DFT results

NdMnPO (P4/nmm)
functional: r2SCAN shifted to the HSE06 gap
remark: 4f levels left out
theoretical offset of the absorption onset above the band gap: 0.15 eV
direct-transition absorption onset at α = 10 × 10⁴ cm⁻¹: 2.42 eV
direct optical absorption coefficient α at λ = 589 nm: 7.2 per μm
ideal solar conversion efficiency of a 0.5 micron thick PV cell without phonon-assisted absorption: 23.0 %